Formula & Symmetry & Case & Theory & Surface IP [eV] \\
\hline
SrSe2O5 & P-1 & (001) surface, ending in O over Se, from the bulk band edges & DFT-r2SCAN & 6.91 \\